Calculated properties

| compound | symmetry | functional | result |
|---|---|---|---|
| P63/mmc PtSb(10-10) on P63/mmc WS2(0001) | - | r²SCAN+rVV10 | shortest nearest-neighbor distance across the interface 3.33 Å; interface dipole -0.04 eV |
| rhombohedral FeGd2LiO6 | R-3 | r²SCAN+U | electron band mass 4.30 mₑ |
| triclinic N2H10In2B2P4O18 | P-1 | r2SCAN meta-GGA | minimum H–O interatomic distance 0.97 Å; minimum N–H interatomic distance 1.03 Å; minimum B–O interatomic distance 1.45 Å; minimum P–O interatomic distance 1.51 Å; minimum In–O interatomic distance 2.12 Å |
| monoclinic NbZnO3F | C2/m | r²SCAN shifted to the HSE06 gap | refractive index n at 589 nm for polarisation normal to (100) 1.88; refractive index along the b axis at 589 nm 1.88; real part of the refractive index for E ∥ c at 589 nm 2.03 |
| tetragonal Pa2Rb3S5Cl2 | I4/mmm | r²SCAN+rVV10 | calculated band gap including spin-orbit coupling 0.00 eV |
| monoclinic TiNi2Te3 | P2_1/m | r²SCAN+rVV10 | magnetic moment per atom 0.00 Bohr magnetons per atom |
| cubic PuKO3 | Pm-3m | r²SCAN+U | minimum Pu–O interatomic distance 2.13 Å; minimum K–O interatomic distance 3.02 Å |
| rhombohedral Ta4TiS10 | R3m | HSE06 hybrid DFT | maximum absolute site-projected moment within Ta spheres 0.36 Bohr magnetons |